Simulation summary

* trigonal Ba3Mg6Bi5Sb [P31m]: a search for surface states (r2SCAN) computed intrusion of empty surface bands into the bulk gap 0.00 eV, computed energy by which filled surface states extend into the bandgap 0.00 eV, computed energy range of the band gap covered by surface states 0.00 eV